First-principles data

MoN2 [P63/mmc] / r2SCAN meta-GGA / cell volume V (6 atoms): 56.64 Å³
MoNi3Ge2Si2 [Pm] / DFT (PBE) / volume of the conventional unit cell: 111.0 Å³ / number of formula units Z: 1
Y7V8SbO32 [I-4] / r2SCANh / volume of the conventional unit cell (96 atoms): 1127 Å³
GdPt2AgZn2 [Imm2] / DFT (PBE) / unit cell volume: 211.6 Å³ / number of formula units Z: 2
W4MoN5 [P-6m2] / DFT (PBEsol) / unit cell volume: 100.7 Å³ / number of atoms in the cell: 10
TiNb4Mo5 [P4/mmm] / r2SCAN meta-GGA / cell volume V: 164.7 Å³ / number of atoms in the cell: 10
Sn2MoO4 [Pbcn] / r2SCAN+rVV10 / conventional cell volume (Z = 4): 407.4 Å³
ScPt2In [Cmcm] / r2SCAN+D3(BJ)+SOC / unit cell volume (16 atoms): 274.0 Å³
ordered Mg0.5Hg0.5Se [I-42d] / r2SCAN meta-GGA / conventional cell volume: 445.1 Å³ / number of atoms in the cell: 16
MgPb3S4 [C2/m] / DFT (PBEsol) / conventional cell volume: 379.2 Å³ / number of atoms in the cell: 16 / volume per atom: 23.70 Å³
In5GaN6 [Pmm2] / MACE-MPA-0 (machine-learned potential) / cell volume (Z = 1): 184.3 Å³ / volume per atom: 15.35 Å³
Au / DFT (PBEsol) / unit cell volume (4 atoms): 67.90 Å³ / volume per atom: 16.97 Å³